triclinic RbCdYBr<sub>5</sub>Cl [P1] by r²SCAN => static dielectric constant ε<sub>0</sub> 7
tetragonal Ba<sub>3</sub>In<sub>2</sub>O<sub>6</sub> [I4/mmm], ε = +2% along [110], all other strain components zero by GGA-PBEsol => static dielectric constant ε<sub>0</sub> 35